[r2SCAN meta-GGA] Li3AgPd2H4 in Amm2: volume of the conventional unit cell = 205.2 Å³, number of formula units Z = 2
[r2SCAN+rVV10] La₂Os₂I in P3̄m1, No. 164: volume of the conventional unit cell = 302.0 Å³, number of atoms in the cell = 10
[SevenNet-0 (machine-learned potential)] Y4CdAuZn2 in Pmm2: volume of the conventional unit cell = 192.1 Å³, number of atoms in the cell = 8, volume per atom = 24.01 Å³
[r2SCAN meta-GGA] Sc3AsSe2 in P-3m1: volume of the conventional unit cell = 122.7 Å³, number of formula units Z = 1
[r2SCAN+rVV10] C₃H₅N₉O₃ in P2₁, No. 4: volume of the conventional unit cell (40 atoms) = 381.2 Å³
[r2SCAN+U] FeS₂O₆F₂ in C2, No. 5: volume of the conventional unit cell = 297.2 Å³, number of formula units Z = 2
[HSE06 hybrid DFT] Ti₃Rh in Fm3̄m, No. 225 (remark: not the ground state; doubtful: the cells may be in different spin or electronic states, so their differences needn't come from the stated change): volume of the conventional unit cell (16 atoms) = 251.1 Å³
[B3LYP] NaCl-type SrTe: volume of the conventional unit cell (Z = 4) = 313.4 Å³
[r2SCAN+U] Cu₃FeF₆ in P3̄1m, No. 162: volume of the conventional unit cell (10 atoms) = 129.4 Å³
[PET-OMat-S (machine-learned potential)] half-Heusler LiZnP: volume of the conventional unit cell (Z = 4) = 190.1 Å³
[r2SCAN meta-GGA] Na₂ZnSiTe₄ in I4̄, No. 82: volume of the conventional unit cell (16 atoms) = 525.7 Å³, volume per atom = 32.86 Å³
[r2SCAN meta-GGA] BaGdB4C4 in P4/mbm: volume of the conventional unit cell (Z = 2) = 236.8 Å³, volume per atom = 11.84 Å³